| formula | symmetry | functional | remark | energy of formation [eV per atom] | measured |
|---|---|---|---|---|---|
| Na2Cu2(P2O7)F2 | C2/c | r²SCAN | - | -2.13 | - |
| CrNi3 | Pmmn | r²SCAN | doubtful: it includes the strain energy of another functional's geometry | 0.09 | - |
| MoNi3 | Pm-3m | SCAN+rVV10 | doubtful: it includes the strain energy of another functional's geometry | 0.14 | - |
| Cs2RuO2F4 | C2/m | r²SCAN | - | -2.17 | - |
| Sc3SiTe2 | C2/m | r2SCAN+rVV10 | - | -1.22 | - |
| ThS | Fm-3m | r²SCAN | - | -2.04 | formation enthalpy = -94.5 kcal/mol (single crystal, 298 K) |
| CaSc2Zn3 | P4/mmm | r²SCAN | - | -0.34 | - |
| Sc2SbAsS6 | Pm | rVV10 | - | -1.17 | - |
| CeCm3(PO4)4 | Cm | r2SCAN+U | - | -3.27 | - |
| CrNbS5 | P21/m | r2SCAN+rVV10 | - | -0.93 | - |
| Pd2Pt3Au | C2/m | r²SCAN | - | -0.01 | - |
| U(BH4)3 | Fm-3c | r²SCAN | - | -0.26 | - |